We ran DFT (LDA) on bcc Si [Im-3m] and found that its unit cell volume is 28.40 Å³ and its number of atoms in the cell is 2.
We ran HSE03 on bcc Cu and found that its unit-cell volume is 24.05 Å³, its number of atoms in the cell is 2 and its volume per atom is 12.02 Å³.
When Ru6CoV5 [Cmmm, no. 65] is calculated with DFT-r2SCAN, the volume of the unit cell is 318.5 Å³ and the number of atoms in the cell is 24.
We ran DFT-r2SCAN on AuCuSc4C2 [P-6m2, no. 187] and found that its unit cell volume (Z = 1) is 130.3 Å³.
When Ag8Pt [I4/mmm, no. 139] is calculated with DFT-HSE06, the unit cell volume is 311.6 Å³ and the number of atoms in the cell is 18.
We ran vdW-DF2 on SnCdMg3SiO8 [R3m, no. 160] and found that its volume of the conventional unit cell (hexagonal axes) is 507.5 Å³, its number of atoms in the cell is 42 and its volume per atom is 12.08 Å³.
When Mn2Rb4O5 [C2/c, no. 15] is calculated with PBE+U, the unit cell volume (Z = 4) is 931.0 Å³.
We ran DFT-PBEsol on GaN [P-6m2, no. 187] and found that its conventional cell volume is 20.20 Å³ and its number of atoms in the cell is 2.
When defect chalcopyrite CdGa2Te4 [I-4] is calculated with DFT-PBE, the volume of the unit cell (Z = 2) is 471.3 Å³ and the volume per atom is 33.66 Å³.
We ran DFT-r2SCAN on BeZnSn2As4 [I-4] and found that its conventional cell volume (Z = 2) is 379.4 Å³.
When B2 GaRu is calculated with PET-OMAD-S (machine-learned potential), the unit-cell volume is 26.68 Å³ and the number of formula units Z is 1.
We ran DFT-r2SCAN on Cd2RbCs3H8 [P-3m1, no. 164] and found that its cell volume V is 330.3 Å³ and its number of formula units Z is 1.
When AgAuCs4As2 [C2/m, no. 12] is calculated with MS1, the unit cell volume (16 atoms) is 609.4 Å³ and the volume per atom is 38.09 Å³.
We ran rev-vdW-DF2 on Cs2AcLaS4 [P2/m] and found that its cell volume is 266.0 Å³ and its number of atoms in the cell is 8.
We ran DFT-r2SCAN on RhIr2Sn3 [Amm2] and found that its unit cell volume is 236.9 Å³ and its number of formula units Z is 2.
When Na6O5S2 [F-43m, no. 216] is calculated with DFT-r2SCAN, the cell volume is 827.8 Å³, the number of atoms in the cell is 52 and the volume per atom is 15.92 Å³.
We ran DFT-PBEsol on PbZrSrO5 [P-1, no. 2] and found that its unit cell volume is 242.9 Å³ and its number of atoms in the cell is 16.
We ran r2SCAN+rVV10 on C5H6N2O4 [C2/c, no. 15] and found that its unit-cell volume is 617.4 Å³ and its number of atoms in the cell is 68.
We ran DFT-PBE on C40 TaSi2 [P6422, no. 181] and found that its cell volume (Z = 3) is 132.3 Å³.
When Bi2Al2Pt4Zr3Hf [C2, no. 5] is calculated with DFT-r2SCAN, the cell volume V is 512.5 Å³ and the number of atoms in the cell is 24.
We ran MACE-MPA-0 (machine-learned potential) on Cu4Ge2Te5Se [P1, no. 1] and found that its volume of the conventional unit cell (12 atoms) is 322.4 Å³.
When In2WOF5 [I4mm, no. 107] is calculated with SevenNet-l3i5 (machine-learned potential), the conventional cell volume (18 atoms) is 375.8 Å³.
We ran DFT-PBEsol on WSrO4 [P2/c, no. 13] and found that its conventional cell volume (Z = 2) is 166.1 Å³.
When Pt3Se4S2 [R3, no. 146] is calculated with PBE+D3(BJ), the unit cell volume (hexagonal axes) is 511.9 Å³ and the number of formula units Z is 3.